r2SCAN+rVV10 run on indium selenide In2Se3 (space group #167), at a temperature of 300 K finished: force from third-order IFCs as % of that from second-order IFCs at classical thermal displacements = 20, Γ_4ph as a percentage of Γ_total for heat-carrying phonons = 8, tunnelling contribution as a percentage of thermal conductivity = 11